First-principles data

We ran GGA-PBEsol on AuRhGeS4 in Imma (-2.25% biaxial strain in the (100) plane) and found that its average in-plane normal stress (+ tensile, − compressive) is -3.975 GPa.